BiInLa4N in Cmcm / r2SCAN+rVV10 / formation energy relative to the convex hull 99 meV/atom / cohesive energy per atom 4.88 eV per atom / DOS at EF 0.73 per eV per atom / bare Sommerfeld coefficient 12.04 mJ/(mol K²) / mass per unit volume 6.97 g/cc / SOC-corrected formation energy -1.029 eV per atom
A-site-ordered perovskite AgCu3O12V4 / r2SCAN / formation energy relative to the convex hull 63 meV/atom / cohesive energy per atom 5.22 eV per atom / DOS at EF 0.25 per eV per atom / bare Sommerfeld coefficient 12.0 mJ/(mol K²) / mass per unit volume 6.05 g/cc
TlTmSe2 in R-3m / r2SCAN+rVV10 / vibrational entropy at 50 K 38.0 J/(mol K) / vibrational entropy at 100 K 85.2 J/(mol K) / vibrational entropy at 200 K 146.8 J/(mol K) / vibrational entropy at 298 K 185.2 J/(mol K) / vibrational entropy at 600 K 254.0 J/(mol K) / vibrational entropy at 1000 K 304.8 J/(mol K)
Ag3Ba2PdSn4 in P-4m2 / r2SCAN / formation energy relative to the convex hull 38 meV/atom / cohesive energy per atom 3.46 eV per atom / DOS at EF 0.50 per eV per atom / bare Sommerfeld coefficient 11.7 mJ/(mol K²) / mass per unit volume 7.44 g/cc / SOC-corrected formation energy -0.478 eV per atom